Crystal  Symmetry  Method  Result
rock-salt TiN  -  GGA-PBEsol  unit cell volume 74.65 Å³; number of formula units Z 4; volume per atom 9.331 Å³
Ag2GeTe3  Cm, monoclinic  GGA-PBEsol  conventional cell volume (Z = 2) 363.9 Å³; volume per atom 30.32 Å³
ZrTe2  Pa-3  DFT-LDA  unit cell volume 341.4 Å³; number of atoms in the cell 12
NaInGe2O6  C2/c  r²SCAN  unit cell volume (Z = 4) 502.8 Å³; volume per atom 12.57 Å³
PtNb2Se6  C2/m, monoclinic  rVV10  volume of the unit cell (Z = 2) 413.0 Å³; volume per atom 22.94 Å³
CrN  P-6m2, hexagonal  SevenNet-0 (machine-learned potential)  unit cell volume (Z = 1) 16.18 Å³
Pd2In  Fd-3m, cubic  DFT-LDA  cell volume V (Z = 8) 402.5 Å³; volume per atom 16.77 Å³
Hf3Co4Ge2Si2  Immm  GGA-PBEsol  unit cell volume 304.6 Å³; number of atoms in the cell 22; volume per atom 13.85 Å³
Sc5InN6  Pmmm, orthorhombic  r²SCAN  volume of the conventional unit cell 140.1 Å³; number of atoms in the cell 12
BaCa2InO4F  I4/mcm  HSE  cell volume 532.2 Å³; number of formula units Z 4; volume per atom 14.78 Å³
Ag2N2C2SO  Pm, monoclinic  rev-vdW-DF2  unit-cell volume (Z = 1) 137.6 Å³
gahnite (ZnAl2O4)  -  r²SCAN  cell volume V (Z = 8) 527.5 Å³